First-principles data

Q: What does HSE06+D3 give for SnGeO$_{3}$ (space group R-3)?
A: The conventional cell volume (hexagonal axes) is 425.7 Å³ and the number of atoms in the cell is 30.

Q: What does MACE-MPA-0 (machine-learned potential) give for LaRu$_{2}$Ge$_{2}$ (space group I4/mmm)?
A: The volume of the unit cell is 193.0 Å³ and the number of formula units Z is 2.

Q: What does MACE-MPA-0 (machine-learned potential) give for Ca$_{6}$AgGa$_{5}$ (space group Cmmm)?
A: The conventional cell volume (24 atoms) is 598.5 Å³.

Task: estimate the DFT-r2SCAN result for W2Ge3 (space group I4/mmm).
Answer: unit cell volume 151.3 Å³ and number of atoms in the cell 10

Task: estimate the SevenNet-l3i5 (machine-learned potential) result for indium suboxide (In$_{2}$O) (space group Pn-3m).
Answer: unit cell volume (6 atoms) 144.3 Å³ and volume per atom 24.05 Å³

Q: What does DFT-PBE give for Y$_{3}$MnAl$_{3}$Ge$_{2}$ (space group P-62m)?
A: The unit cell volume (9 atoms) is 178.6 Å³.

Task: estimate the DFT-r2SCAN result for MgZn$_{3}$Ti$_{2}$O$_{8}$ (space group C2/c).
Answer: unit cell volume 598.6 Å³, number of atoms in the cell 56 and volume per atom 10.69 Å³

Q: What does DFT-r2SCAN give for MnNiPt$_{6}$ (space group P4/mmm)?
A: The unit cell volume is 117.1 Å³, the number of atoms in the cell is 8 and the volume per atom is 14.64 Å³.

Task: estimate the DFT-r2SCAN result for Co3CuAg4 (space group P4/mmm).
Answer: unit-cell volume (8 atoms) 116.1 Å³

Task: estimate the DFT-r2SCAN result for WRuSiGe$_{3}$ (space group Amm2).
Answer: unit cell volume 175.3 Å³, number of formula units Z 2 and volume per atom 14.60 Å³

Task: estimate the DFT-r2SCAN result for La$_{2}$Ru$_{2}$Zn (space group Immm).
Answer: cell volume (10 atoms) 213.8 Å³

Task: estimate the DFT-r2SCAN result for V$_{5}$P$_{3}$ (space group P6$_{3}$/mcm).
Answer: conventional cell volume 198.7 Å³ and number of formula units Z 2

Q: What does DFT-r2SCAN give for MgSnO3 (space group R3c)?
A: The volume of the conventional unit cell (hexagonal axes) is 333.8 Å³ and the number of atoms in the cell is 30.

Task: estimate the revPBE result for Li2BeF4 (space group R-3).
Answer: cell volume V (hexagonal axes) 1493 Å³, number of formula units Z 18 and volume per atom 11.85 Å³

Task: estimate the DFT-r2SCAN result for calcite-type strontium carbonate.
Answer: volume of the conventional unit cell (hexagonal axes, 30 atoms) 432.3 Å³

Task: estimate the DFT-r2SCAN result for Os$_{3}$Sb$_{2}$As$_{4}$ (space group P2$_{1}$).
Answer: volume of the unit cell (Z = 2) 334.6 Å³ and volume per atom 18.59 Å³